DFT results

r2SCAN predicts that GdBiO3 in P31m (remark: the magnetic order is undecided) has a net spin moment of 0.5 μ_B/atom.
r2SCAN+U gives CuCrTiO4 in Cm (remark: the magnetic order is undecided) a net spin moment of 0.0 μ_B/atom.
r2SCAN predicts that HfTi3Se in Pnma has a net spin moment of 0.0 μ_B/atom.
r2SCAN gives K4RuO5 in C2 a net spin moment of 0.0 μ_B/atom.